{"formula": "LaBi3Ge3Se9S3", "sg": "R3c", "xc": "HSE06 hybrid DFT", "remark": "with a line 85% as strong at 94 cm⁻¹", "HSE06 main Raman peak position in the region above 50 cm⁻¹ [cm-1]": 164}